Calculated properties

| Formula | Space group | Functional | Result |
|---|---|---|---|
| BaPb5ZrO8 | Immm | PBEsol | cell volume V (30 atoms) 544.4 Å³ |
| Sb2SiS4F4 | C2 | r2SCAN+rVV10 | unit cell volume 527.3 Å³; number of atoms in the cell 22 |
| barite-type BaCrO4 | - | HSE06 | cell volume V 374.6 Å³; number of atoms in the cell 24; volume per atom 15.61 Å³ |
| Au2ZrAl | Fm-3m | r2SCAN | unit cell volume (16 atoms) 288.8 Å³; volume per atom 18.05 Å³ |
| AuBiAs2 | C2/m | r2SCAN | cell volume V (Z = 2) 192.8 Å³; volume per atom 24.10 Å³ |
| Ce3ZrO8 | C2/m | PET-OMat-S (machine-learned potential) | cell volume V (24 atoms) 311.3 Å³ |
| Pd4Te | P-421c | TM | cell volume 167.0 Å³; number of formula units Z 2 |
| RhCu4 | I4/mmm | PET-MAD-S 1.6 (machine-learned potential) | volume of the conventional unit cell (10 atoms) 120.2 Å³ |
| Zr2InS3 | P-3m1 | PBE | cell volume V 132.4 Å³; number of formula units Z 1; volume per atom 22.06 Å³ |
| Ca2Au3InAl4 | P-4m2 | PBEsol | cell volume V (Z = 1) 204.3 Å³ |
| RbKBi(BO3)(CO3) | R-3m | r2SCAN+rVV10 | unit cell volume (hexagonal axes) 968.9 Å³; number of formula units Z 6 |
| Ni5Pd6S2 | I-4m2 | r2SCAN | unit-cell volume (26 atoms) 358.8 Å³; volume per atom 13.80 Å³ |
| NaInTe2 | I-42d | r2SCAN | cell volume 613.8 Å³; number of atoms in the cell 16 |
| GeSe | C2/m | LDA | volume of the unit cell 176.3 Å³; number of formula units Z 4 |
| MoGe | P-6m2 | PBEsol | cell volume V 31.05 Å³; number of atoms in the cell 2 |
| VSiO2 | R-3m | r2SCAN | cell volume (hexagonal axes, Z = 3) 115.8 Å³; volume per atom 9.647 Å³ |
| HgZn4S3Te2 | Cm | PET-OMat-S (machine-learned potential) | unit cell volume (20 atoms) 497.1 Å³; volume per atom 24.86 Å³ |
| Sc5Ni4In | P4/mmm | r2SCAN | unit-cell volume 169.4 Å³; number of atoms in the cell 10 |
| KSr5Ni8Zn4Ge7As5 | P4mm | r2SCAN | volume of the conventional unit cell 584.4 Å³; number of atoms in the cell 30; volume per atom 19.48 Å³ |
| MnRh | Pm-3m | MACE-MPA-0 (machine-learned potential) | unit cell volume 28.30 Å³; number of formula units Z 1 |
| NbWMo2S8 | Pmm2 | PBE+D3(BJ) | volume of the unit cell 210.6 Å³; number of atoms in the cell 12 |
| CdZn3Se2Te2 | R3m | r2SCAN | cell volume (hexagonal axes) 533.7 Å³; number of atoms in the cell 24; volume per atom 22.24 Å³ |
| LaCoGe3 | I4mm | rev-vdW-DF2 | unit cell volume 186.2 Å³; number of formula units Z 2; volume per atom 18.62 Å³ |
| Zr2Se3 | R-3 | PBEsol | volume of the conventional unit cell (hexagonal axes, 30 atoms) 680.1 Å³ |